Q: What does r2SCAN meta-GGA give for Tl2PdEu (Cmcm)?
A: The absorption of a small sphere in water (400 to 700 nm) is 18 μm²/μm³ and the absorption of a small sphere in water (700 to 1350 nm) is 5.6 μm²/μm³.

Q: What does r2SCAN meta-GGA give for NiSc2Ge3 (Cm)?
A: The elastic constant (C46) is -28.8 GPa.

Task: estimate the r²SCAN with HSE06 band edges result for a Nd antisite on the Li site (Nd_Li) in Mo4Nd2TlLiO16 (C2/c) (remark: further charges may be stable).
Answer: emission width at 300 K (hole capture at charge +1) 0.48 eV

Q: What does r2SCAN meta-GGA give for Al4IrY (Cmcm)?
A: The plasma frequency is 4.52 eV, the rms Fermi velocity is 7.16 ×10⁵ m/s, the resistivity times mean free path is 18.0 ×10⁻¹⁶ Ω m², the lowest plasma frequency is 2.71 eV, the highest plasma frequency is 5.60 eV and the resistivity times mean free path along best axis is 11.5 ×10⁻¹⁶ Ω m².

Q: What does r²SCAN+rVV10 give for BiSnCa4H (Cmcm)?
A: The electrons per atom (filled shells, Sn 5s) is 1.7, the band centre from the valence band top (filled shells, Sn 5s) is -6.54 eV, the electrons per atom (filled shells, Sn 5p) is 4.5, the band centre from the valence band top (filled shells, Sn 5p) is -0.93 eV, the electrons per atom (filled shells, Bi 6s) is 1.8 and the band centre from the valence band top (filled shells, Bi 6s) is -10.48 eV.

Q: What does r²SCAN+rVV10 give for N2H7GaF4 (C2/m) (remark: has imaginary modes)?
A: The most imaginary phonon frequency is -316 cm-1 and the highest phonon frequency is 3580 cm-1.

Task: estimate the r²SCAN shifted to the HSE06 gap result for PtSrF6 (R-3m).
Answer: onset of direct absorption at 1 per μm 5.01 eV, theoretical onset above band gap 0.21 eV, onset of direct absorption at 10 per μm 7.07 eV, direct absorption at 589 nm 0.00 per μm and efficiency of an ideal solar cell 0.5 μm thick by direct absorption 0.0 %

Q: What does DFT (PBEsol) give for ZnCu2Sc (Fm-3m)?
A: The volume is 14.2 Å³/atom.

Q: What does r²SCAN, at 300 K with vibrations give for ZrVB2O6 (R-3)?
A: The volume at 300 K with vibrations by r2SCAN is 10.21 Å³ per atom.

Task: estimate the r2SCAN meta-GGA result for europium disilicate (P2_1/c).
Answer: electron mass (at 3° from a) 28 m_e

Q: What does DFT (PBEsol) give for In2Cs3I5 (C2/m)?
A: The lowest optical phonon at the zone centre (negative if imaginary) is 27.57 cm⁻¹.

Task: estimate the r²SCAN+rVV10 with HSE06 band edges result for a Te antisite on the In site (Te_In) in InScTe3 (Cmc2_1).
Answer: transition level above valence band (+1/0) 0.42 eV, transition level below conduction band (+1/0) 0.74 eV, transition level above valence band (0/-1) 0.59 eV and transition level below conduction band (0/-1) 0.57 eV

Q: What does TM give for Pd4Mo (R-3m) (+1.5% biaxial strain parallel to (0001), zero out-of-plane strain)?
A: The density of states within about 0.2 eV of the Fermi level is 1.344 states/eV per atom, the energy relative to the unstrained cell is 10.11 meV/atom and the mean in-plane stress, positive in tension is 7.103 GPa.

Task: estimate the r²SCAN+rVV10 result for ThP2O6F2 (P-3m1).
Answer: mean Bader basin volume (Th) 18.6 Å³, mean Bader basin volume (P) 2.8 Å³, mean Bader basin volume (O) 16.8 Å³ and mean Bader basin volume (F) 14.5 Å³

Q: What does r²SCAN+U give for Na2UO5B (Cmcm)?
A: The rms displacement at 298 K (B, a) is 0.117 Å, the rms displacement at 298 K (B, b) is 0.066 Å, the rms displacement at 298 K (B, c) is 0.066 Å, the rms displacement at 298 K (O, a) is 0.144 Å, the rms displacement at 298 K (O, b) is 0.102 Å and the rms displacement at 298 K (O, c) is 0.104 Å.

Task: estimate the r2SCAN meta-GGA result for Sn2InNi4Sb (I4/mmm).
Answer: lattice constant a 5.203 Å, lattice constant c 10.47 Å, density 8.302 g/cm³ and mean distance to the nearest neighbour 2.598 Å

Task: estimate the r2SCAN meta-GGA result for Cd3Zn2Te5 (Cm) (+1.6% biaxial strain in the (100) plane).
Answer: volume 33.0 Å³/atom

Task: estimate the r²SCAN shifted to the HSE06 gap result for NaBa4CuO10C2 (I-42m).
Answer: onset of direct absorption at 1 per μm 3.72 eV, theoretical onset above band gap 0.92 eV, onset of direct absorption at 10 per μm 3.77 eV, direct absorption at 589 nm 0.00 per μm and efficiency of an ideal solar cell 0.5 μm thick by direct absorption 0.4 %

Task: estimate the r2SCAN meta-GGA result for Tm2BaO4 (Pnma) (at a temperature of 300 K).
Answer: median speed (heat carriers along the best direction) 2.0 km/s and median lifetime (heat carriers along the best direction) 8.0 ps

Q: What does r2SCAN meta-GGA give for C14 Laves phase Mg2Ba (remark: metallic, and in good metals electrons carry most of the heat)?
A: The electronic thermal conductivity by Wiedemann Franz at 300 K is 13 W/(m K), the bulk over shear modulus is 1.67, the longitudinal sound speed is 3.66 km/s, the transverse sound speed is 2.11 km/s, the mean sound speed is 2.34 km/s, the Debye temperature is 215 K and the minimum lattice thermal conductivity is 0.42 W/(m K).

Q: What does r2SCAN meta-GGA give for ScY3S6 (R-3) (at a temperature of 600 K)?
A: The frequency below which heat is carried (50%) is 46 cm-1 and the frequency below which heat is carried (90%) is 113 cm-1.

Q: What does r²SCAN+rVV10 give for TlKBr2 (P4/mmm)?
A: The shear modulus is 7.8 GPa, the Young's modulus is 20.7 GPa, the Poisson ratio is 0.33, the density is 4.72 g/cm³, the hydrostatic bulk modulus is 19.9 GPa and the universal anisotropy index is 5.7.

Q: What does DD-RSH-CAM give for an O vacancy (V_O) in strontium orthogermanate (Fddd) (remark: further charges may be stable)?
A: The transition level above valence band (+2/0) is 4.21 eV and the transition level below conduction band (+2/0) is 3.10 eV.

Task: estimate the r²SCAN+U result for Rb2VO(P2O7) (Pnma).
Answer: other spins edge below the valence band top 1.49 eV and other spins edge above the conduction band bottom 0.71 eV